chromium(III) oxide chloride (space group Pmmn, #59) by rev-vdW-DF2 => unit-cell volume (6 atoms) 94.54 Å³, volume per atom 15.76 Å³
RhGa3P2 (space group Cm, #8) by r2SCAN+rVV10 => volume of the unit cell 2811 Å³, number of atoms in the cell 156